## GaBi2Zr3 in Cmcm
HSEsol results
cell volume V: 553.1 Å³
number of formula units Z: 4
volume per atom: 23.04 Å³

## In3B2P2Sb3 in R3m
HSE06 hybrid DFT results
cell volume V (hexagonal axes, 30 atoms): 735.7 Å³

## Cu2SiS3 in Cmc21
r2SCAN meta-GGA results
unit cell volume: 418.8 Å³
number of atoms in the cell: 24

## PdZr2Sb3 in P-4m2
r2SCAN meta-GGA results
unit cell volume (Z = 1): 135.1 Å³

## RbBrCl2 in Pnma
r²SCAN+rVV10 results
unit cell volume: 481.1 Å³
number of formula units Z: 4

## Nb4Tl4O13 in R3m
HSE06 hybrid DFT results
unit cell volume (hexagonal axes, 63 atoms): 899.0 Å³

## K3SiCl6 in C2/m
r²SCAN+rVV10 results
unit-cell volume: 1250 Å³
number of atoms in the cell: 40

## Al4NSb3 in I-42m
r2SCAN meta-GGA results
unit cell volume: 366.4 Å³
number of atoms in the cell: 16

## LiScPb2O6 in R3
MACE-MPA-0 (machine-learned potential) results
unit-cell volume (hexagonal axes, 30 atoms): 394.1 Å³

## RhNi2V in Pmmn
r2SCAN meta-GGA results
volume of the conventional unit cell: 94.08 Å³
number of formula units Z: 2

## ordered Mg0.75Zn0.25Te in P-43m
r2SCAN meta-GGA results
cell volume: 259.7 Å³
number of atoms in the cell: 8

## Ta2Hf4O13 in Ima2
HSE06 hybrid DFT results
conventional cell volume (Z = 4): 798.8 Å³
volume per atom: 10.51 Å³

## Sr3PbF8 in C2/m
PET-MAD-S 1.6 (machine-learned potential) results
unit cell volume: 395.9 Å³
number of atoms in the cell: 24
volume per atom: 16.49 Å³

## hexagonal trisodium antimonide
r²SCAN+rVV10 results
conventional cell volume: 230.0 Å³
number of atoms in the cell: 8
volume per atom: 28.75 Å³

## Ga5Ir6Fe in Immm
r2SCAN meta-GGA results
unit cell volume (24 atoms): 330.5 Å³
volume per atom: 13.77 Å³

## AlGd6Sb2 in P-62m
DFT (PBE) results
unit cell volume: 263.5 Å³
number of atoms in the cell: 9